Computed values

At the r2SCAN+rVV10 with HSE06 band edges level, lithium at the cadmium position in Cd₃SeTe₂ (space group Cc) (4a site (0, 0.08, 0), most favorable growth conditions for the defect) shows a formation energy with Fermi level in mid gap of 0.37 eV. At the DFT (r2SCAN) level, AgCaS₄Sn₂ (space group P2/m) (remark: metallic, and in good metals electrons carry most of the heat) shows a bulk over shear modulus of 2.23, a longitudinal sound speed of 4.59 km/s, a transverse sound speed of 2.43 km/s, a mean sound speed of 2.72 km/s, a Debye temperature of 287 K and a minimum lattice thermal conductivity of 0.66 W/(m K). According to DFT (r2SCAN), Cu₈Mg₃Sc (space group R3m) has a permittivity at 633 nm (ε1) of -14 and a permittivity at 633 nm (ε2) of 14. At the DFT (LDA) level, ordered Mg₀.₄Zn₀.₆S₀.₂Se₀.₈ (100) (space group Imm2) (slab thickness = 8.0 Å) (remark: doubtful: it includes the strain energy of another functional's geometry) shows a surface energy of 0.60 J/m². At the r2SCAN+rVV10 with HSE06 band edges level, a P3̄m1 MgBr₂(0001)/Immm CsS(010) junction shows a valence offset (film less substrate) of -3.89 eV and a conduction offset (film less substrate) of -1.14 eV. At the DFT (r2SCAN) level, CoGaY (space group C2/m) shows a plasma frequency of 2.02 eV, a rms Fermi velocity of 2.17 ×10⁵ m/s, a resistivity times mean free path of 28.8 ×10⁻¹⁶ Ω m², a lowest plasma frequency of 1.66 eV, a highest plasma frequency of 2.32 eV and a resistivity times mean free path along best axis of 22.0 ×10⁻¹⁶ Ω m². At the HSE12s level, a film with its surfaces parallel to the (001) planes of AsRu₆Ti₅ (ca. 13 Å thick, in the ordered crystal's own setting) shows a calculated band gap of 0.00 eV. At the r2SCAN+U level, BiFeIn2O6 (space group R3) shows an electron mass (in the ab plane) of 18 m_e and an electron mass (along c) of 10 m_e. According to DFT (r2SCAN), C₃Te₂Y₈ (space group P1̄) has a calculated band gap of 0.00 eV. According to DFT (r2SCAN), SrRh4In2Ge4 (space group I-42m) has a states at the Fermi level of 0.17 per eV per atom. According to hybrid DFT (HSE06), indium at the magnesium position in magnesium oxide (MgO) (remark: further charges may be stable) has a transition level above valence band (+1/0) of 5.85 eV, a transition level below conduction band (+1/0) of 0.69 eV, a transition level above valence band (0/-1) of 5.86 eV and a transition level below conduction band (0/-1) of 0.68 eV. At the DFT (r2SCAN) level, As₂CuLa (space group P4/nmm) shows a formation energy of -0.99 eV per atom.